First-principles data

## LaRh2GeN (Cmcm)
r²SCAN results
shear modulus: 58.7 GPa
Young's modulus: 158 GPa
Poisson ratio: 0.34
density: 8.82 g/cm³
hydrostatic bulk modulus: 167 GPa
universal anisotropy index: 0.31